First-principles data

Task: estimate the r²SCAN result for La₃Fe₂O₃P₂ in I4/mmm.
Answer: lattice constant a 3.773 Å, lattice constant c 21.15 Å, density 7.040 g/cm³ and mean distance to the nearest neighbour 2.218 Å

Q: What does r²SCAN give for a tristrontium tungstate(110) slab in C2/m (outermost layer half a layer of Sr, subsurface O, from the bulk band edges)?
A: The surface ionization energy is 3.72 eV.

Q: What does HSE give for nordenskiöldine (CaSn(BO₃)₂)?
A: The lattice thermal conductivity along a at 300 K by the Boltzmann equation in HSE06 is 12.63 W/(m K), the lattice thermal conductivity along b at 300 K by the Boltzmann equation in HSE06 is 12.63 W/(m K), the lattice thermal conductivity along c at 300 K by the Boltzmann equation in HSE06 is 7.21 W/(m K), the free path beyond which half of the heat is carried at 300 K by the Boltzmann equation in HSE06 is 50.5 nm, the mean lattice thermal conductivity with one isotope of each element at 300 K by the Boltzmann equation in HSE06 is 11.13 W/(m K) and the share of the heat-carrying phonons' scattering that is by four-phonon collisions at 300 K by the Boltzmann equation in HSE06 is 4.2 %.

Task: estimate the r²SCAN result for MnBe₃ in P4/mmm.
Answer: volume 8.7 Å³/atom

Q: What does r²SCAN give for LaNi4Si in Cmmm?
A: The superconducting gap is 0.017 meV, the London penetration depth is 59 nm, the coherence length is 3200 nm, the Sommerfeld coefficient with phonon enhancement is 13 mJ/(K² mol of formula units), the states of both spins at Fermi level is 0.67 per eV per atom and the plasma energy is 3.9 eV.

Q: What does r2SCAN+rVV10 give for glassy InGaZnOx (In:Ga:Zn = 76:18:6) (remark: a learned potential made the glass; this method failed its lab check; its conductivities tend to be low)?
A: The Allen-Feldman thermal conductivity at 300 K is 0.772 W/(m K) and the thermal diffusivity at 300 K is 0.309 mm²/s.

Q: What does HSE give for L12 FePd3 in Pm-3m (at 7.5 GPa)?
A: The density of states within about 0.2 eV of the Fermi level is 0.315 states/eV per atom, the spin polarisation near the Fermi level is -51.23 % and the largest spin moment on one atom is 3.818 μB.
In the lab, FePd3 (Cu3Au type, Pm-3m) at ambient pressure shows an ordered moment of 2.72 μB (for Fe, ordered state).

Q: What does r²SCAN give for RbLu₂CuSe₃S in Cmcm?
A: The electron density of states mass is 0.76 m_e, the effective density of conduction states at 300 K is 1.7e+19 per cm³, the distance to the next conduction band is 0.03 eV, the hole mass is 1.1 m_e, the hole density of states mass is 1.2 m_e and the effective density of valence states at 300 K is 3.4e+19 per cm³.

Q: What does HSE give for cotunnite-type calcium difluoride?
A: The calculated band gap is 10.02 eV.
In experiments on CaF2 (Fm-3m), the band gap is 12.6 eV.

Task: estimate the r²SCAN result for B₄PAsSb₂ in R3m (under uniaxial strain of -1% in the [11-20] direction).
Answer: lowest optical phonon at the zone centre (negative if imaginary) 82.43 cm⁻¹

Task: estimate the r2SCAN+rVV10 result for K₃Au₃Sb₂ in R-3m.
Answer: rms displacement along one axis at 298 K (K) 0.172 Å, rms displacement along one axis at 298 K (Au) 0.162 Å and rms displacement along one axis at 298 K (Sb) 0.129 Å

Task: estimate the r²SCAN result for TlPaGeO₅ in C2/c.
Answer: mean Bader charge (Tl) 0.78 e, mean Bader charge (Pa) 3.05 e, mean Bader charge (Ge) 2.47 e and mean Bader charge (O) -1.26 e